Calculated properties

* Rb2MgF4 (Fd-3m): DFT-r2SCAN centroid of the occupied Rb p-projected density of states -7.11 eV
* cubic Rb2LiAlF6 (Fm-3m): DFT-r2SCAN centroid of the occupied Rb p-projected density of states -6.21 eV
* tetragonal RbBF4 (I41/amd): DFT-r2SCAN centroid of the occupied Rb p-projected density of states -6.13 eV